r2SCAN+rVV10 predicts that SrCaAuBi (space group F-43m, no. 216) has a phonon contribution to the Helmholtz free energy (T = 50 K) of 13 meV per atom, a phonon contribution to the Helmholtz free energy (T = 100 K) of 3 meV per atom, a phonon contribution to the Helmholtz free energy (T = 200 K) of -33 meV per atom, a phonon contribution to the Helmholtz free energy (T = 298 K) of -81 meV per atom, a phonon contribution to the Helmholtz free energy (T = 600 K) of -272 meV per atom and a phonon contribution to the Helmholtz free energy (T = 1000 K) of -586 meV per atom.

r2SCAN+rVV10 predicts that Mg2Ga2SeS4 (space group P-3m1, no. 164) has a phonon contribution to the Helmholtz free energy (T = 50 K) of 41 meV per atom, a phonon contribution to the Helmholtz free energy (T = 100 K) of 38 meV per atom, a phonon contribution to the Helmholtz free energy (T = 200 K) of 24 meV per atom, a phonon contribution to the Helmholtz free energy (T = 298 K) of 0.0 meV per atom, a phonon contribution to the Helmholtz free energy (T = 600 K) of -116 meV per atom and a phonon contribution to the Helmholtz free energy (T = 1000 K) of -328 meV per atom.